According to r²SCAN+rVV10, alpha-quartz GeO$_2$ has a volume of the conventional unit cell of 118.6 Å³ and a number of atoms in the cell of 9.
At the r2SCAN level, CdInCrS4 [Imma] shows a volume of the conventional unit cell of 596.7 Å³, a number of atoms in the cell of 28 and a volume per atom of 21.31 Å³.
According to r2SCAN, monoclinic Gd$_{12}$Ga$_4$O$_{23}$ [Pm, #6] has a volume of the conventional unit cell of 552.2 Å³, a number of formula units Z of 1 and a volume per atom of 14.16 Å³.
According to r2SCAN, In3Al2As5 [Imm2] has a volume of the conventional unit cell of 520.8 Å³, a number of formula units Z of 2 and a volume per atom of 26.04 Å³.